Formula; Space group; Case; Functional; Electronic heat capacity coefficient γ [mJ/(mol K²)]
cubic CoIn2; Fm-3m; -; PBEsol+DMFT; 9.369
orthorhombic MoIr2Co; Ama2; +2% uniaxial strain along [100]; PBEsol+DMFT; 11.912
TiGaSb; P4/nmm; -; PBEsol+DMFT; 8.124
Ba2CoAgN; P4/mmm; -; PBEsol+DMFT; 27.575
rhombohedral WTiC2; R-3m; -; PBEsol+DMFT; 2.896
orthorhombic MnB4; Immm; +1.5% shear strain between [001] and [100]; PBEsol+DMFT; 10.655
L12 TiPt3; Pm-3m; at 4 GPa; PBEsol+DMFT; 2.984
Co3Pt2; P-3m1; +1.5% biaxial strain in the (0001) plane, other dimensions held; PBEsol+DMFT; 99.05
tetragonal NbRh3Al2; P4/mmm; -; PBEsol+DMFT; 5.472
tetragonal CaTiNi2; P4/mmm; -; PBEsol+DMFT; 8.164
orthorhombic Zr2Co2Al (100) surface; Immm; 8.0 Å film; PBEsol+DMFT; 15.795
tetragonal TiAg2Al (110) surface; P4/mmm; 8.4 Å film; PBEsol+DMFT; 25.084